With r2SCAN meta-GGA, we obtain for Zr3Mn2Ag (P4/mmm) a G of 38.2 GPa, a Young modulus of 100 GPa, a Poisson coefficient of 0.31, a density of 7.04 g/cc, a B of 89.2 GPa and a universal elastic anisotropy index of 2.0.

With r2SCAN+rVV10, we obtain for the (011) orthorhombic In$_{3}$SbTe$_{2}$ surface (Immm) a surface energy per unit area of 0.51 J/m^2.

Calculations on trigonal AlHgRbF$_{6}$ (P312) (on the lattice of RbHgGaF6) with SevenNet-0 (machine-learned potential) yield a softest optical mode frequency at q = 0 (negative if unstable) of 55.59 cm⁻¹.

With r2SCAN meta-GGA, we obtain for monoclinic Ba$_{2}$GeO$_{4}$ (P2$_{1}$/m) a B/G ratio of 2.75, a compressional wave velocity of 3.73 km s⁻¹, a transverse acoustic velocity of 1.85 km s⁻¹, a Debye sound velocity v$_{D}$ of 2.07 km s⁻¹, a Debye temp. of 235 K and a minimum lattice thermal conductivity κ$_{min}$ of 0.60 W m⁻¹ K⁻¹.

Calculations on the (0001) trigonal Zr$_{12}$Au$_{4}$C$_{9}$Bi$_{6}$ surface (P$\bar{3}$) with r2SCAN meta-GGA yield an E$_{vac}$ − E$_{F}$ of 4.20 eV.

With r2SCAN meta-GGA, we obtain for the (001) tetragonal DyFe₂Al₂B surface (P4/mmm, no. 123) a r2SCAN E$_{ads}$(CH$_{4}$, molecular) of -0.28 eV.

With r2SCAN with HSE06 band edges, we obtain for a native O interstitial (O$_{i}$) in monoclinic TiGeO$_{4}$ (P2$_{1}$/c) (remark: further charges may be stable) an E(2-/0) - E$_{VBM}$ of 2.00 eV and an E$_{CBM}$ - E(2-/0) of 1.22 eV.

With HSE06 hybrid DFT, we obtain for monoclinic WSr$_{3}$O$_{6}$ (C2/m) a computed minimum direct band gap of 4.634 eV and a hole effective mass (harmonic mean over directions) of 2.438 mₑ.

Calculations on B2 MnNi (Pm$\bar{3}$m) with rMS-RPBEl yield an electronic DOS in a window of about ±0.4 eV centered on the Fermi energy of 0.553 states/eV per atom, a spin polarisation of the electronic states near the Fermi level of -39.56 % and a maximum local spin moment of 3.767 Bohr magnetons.

Calculations on the (010) surface of Sr16Cu8O23 (P-1) (ending in O (out of SrO) over Cu, Sr (out of SrO), O (out of SrO), O, Sr, O, Sr (out of SrO) and Cu) with r2SCAN meta-GGA yield a change in distance of the outermost O atoms from the slab midplane on relaxation of -0.19 angstrom.

With r2SCAN meta-GGA, we obtain for CrV3Se6 (P-1) (remark: without LO-TO splitting) an ω$_{max}$(Γ) of 277 cm⁻¹.

With r2SCAN meta-GGA, we obtain for the (201) orthorhombic IrV surface an E$_{vac}$ − E$_{F}$ of 4.62 eV.

Calculations on a monoclinic HgCdO$_{2}$ (11$\bar{1}$)/tetragonal MgF$_{2}$ (100) junction with r2SCAN+rVV10 with HSE06 band edges yield a valence band offset E$_{v}$(HgCdO$_{2}$) − E$_{v}$(MgF$_{2}$) of 4.27 eV and a conduction band offset E$_{c}$(HgCdO$_{2}$) − E$_{c}$(MgF$_{2}$) of -3.51 eV.

Calculations on monoclinic BS$_{2}$F$_{3}$ (C2/c) with r2SCAN+rVV10 yield an E$_{hull}$ of 57 meV per atom, an E$_{coh}$ per atom of 4.47 eV atom⁻¹ and a density of 2.01 g/cc.

With HSE06 hybrid DFT, we obtain for SmN (Fm-3m) an electronic contribution to the dielectric constant of 10.2, an index of refraction (n) of 3.20, a Δn of 0.000, a normal-incidence reflectance below the band gap of 0.274 and an electronic polarizability α$_{e}$ of 5.81 Å³ per formula unit.

Calculations on rhombohedral Bi$_{2}$SrLi$_{4}$ (R$\bar{3}$m) with r2SCAN meta-GGA yield a 1D u$_{rms}$(Li) at 298 K of 0.158 angstrom, a 1D u$_{rms}$(Sr) at 298 K of 0.118 angstrom and a 1D u$_{rms}$(Bi) at 298 K of 0.106 angstrom.

With r2SCAN+rVV10 with HSE06 band edges, we obtain for Sb on Te's site in NiAs-type MgTe (P63/mmc) a no. of unpaired e⁻ (charge +2) of 1, a no. of unpaired e⁻ (charge 0) of 1 and a no. of unpaired e⁻ (charge -1) of 0.00.

With DFT-LDA, we obtain for the (010) surface of TiPt2 (Immm) (5.7 Å film) (remark: doubtful: it includes the strain energy of another functional's geometry) a surface energy per unit area of 3.14 J/m^2.

Calculations on cubic W$_{2}$NbTa (Fm$\bar{3}$m) with r2SCAN+SOC yield a computed band-gap energy of 0.00 eV.

Calculations on rhombohedral Bi (R-3m) with HSE12s yield a computed band-gap energy of 0.00 eV. In experiments on it, the smallest direct gap is 0.01 eV (semimetal, gap at L point, approximate).

With r2SCAN+rVV10 shifted to the HSE06 gap, we obtain for C6H10CuN8O6 (P-1) an optical absorption edge at 1 μm⁻¹ (direct transitions only) of 5.43 eV, a computed absorption onset energy minus bandgap of 1.34 eV, an optical absorption edge at 10 μm⁻¹ (direct transitions only) of 7.10 eV, a direct absorption coefficient at 589 nm of 0.00 per μm and a theoretical maximum power conversion efficiency of a 0.5 μm thick solar cell from direct absorption of 0.0 %.

With PBE0, we obtain for KFeO6Cl (P312) a softest optical mode frequency at q = 0 (negative if unstable) of 101.2 cm⁻¹.

Calculations on monoclinic C$_{7}$H$_{12}$N$_{2}$O$_{6}$ (P2$_{1}$) with HSE06 hybrid DFT yield a computed band-gap energy of 3.89 eV.

With HSE06 hybrid DFT, we obtain for a Ru dopant on a Hf site (Ru$_{Hf}$) in melt-quenched amorphous Hf$_{33.33}$O$_{66.67}$ (mean over sites) (remark: this method failed its lab check; a learned potential made the glass) an E(0/+) - E$_{VBM}$ of 1.84 eV, an E$_{CBM}$ - E(0/+) of 3.78 eV, an E(-/0) - E$_{VBM}$ of 2.81 eV and an E$_{CBM}$ - E(-/0) of 2.80 eV.

With PBEsol, on the structure from HSE06, of the electrons alone, at long wavelengths, we obtain for cubic Bi$_{4}$Cu$_{3}$La$_{3}$ (I$\bar{4}$3d) a PBEsol refractive index of 5.572 and a birefringence Δn calculated with PBEsol of 0.000.

Calculations on the cubic Ag$_{2}$O (110)/tetragonal CuGaSe$_{2}$ (110) interface with r2SCAN+rVV10 yield a work of separation of 1.19 J/m^2, a shortest nearest-neighbor distance across the interface of 1.82 angstrom and a dipole potential step across the interface of 0.0479 eV.

Calculations on triclinic V$_{3}$BiSr$_{2}$O$_{11}$ (P$\bar{1}$) with r2SCAN meta-GGA yield a 6s orbital population per Bi atom (occupied states) of 1.8, a VBM-referenced center of mass of the occupied Bi 6s partial DOS of -7.57 eV, a 6p orbital population per Bi atom (occupied states) of 1.2, a VBM-referenced center of mass of the occupied Bi 6p partial DOS of -3.92 eV, a 3d orbital population per V atom (occupied states) of 2.9 and a VBM-referenced center of mass of the occupied V 3d partial DOS of -3.31 eV.

Calculations on alpha-V$_{2}$Pb$_{3}$O$_{8}$ with r2SCAN meta-GGA yield a largest linear electro-optic coefficient of 6.70 pm/V, a max. electro-optic FOM (n³r) of 74.3 pm/V and a maximum n³r/ε with ε along the applied field of 2.37 pm/V.

With r2SCAN meta-GGA, we obtain for orthorhombic MgYO (Cmce) a principal component of the electric field gradient at the oxygen site of 0.49 ×10²¹ V/m², a η$_{Q}$(O) of 0.17, an O quadrupolar coupling constant C$_{Q}$ (absolute value) of 0.306 MHz and a highest nuclear quadrupole resonance frequency of oxygen of 0.091 MHz.

Calculations on monoclinic Co$_{3}$Fe$_{5}$ (C2/m) with r2SCAN meta-GGA yield a net spin moment of 2.43 Bohr magnetons per atom.

Calculations on Na2Li2ZrO4 (C2/m) with r2SCAN meta-GGA yield an average of the 6 shortest interatomic distances from the Zr site of 2.124 angstrom.

With r2SCAN+U, we obtain for monoclinic Ga$_{2}$CoGeO$_{6}$ (C2/c) a highest spin moment in any atom-centred sphere of 2.59 Bohr magnetons.